Simulation summary

With r²SCAN, we obtain for LaTaO4 (lanthanum tantalate) in C2/c a unit cell volume (Z = 4) of 331.2 Å³.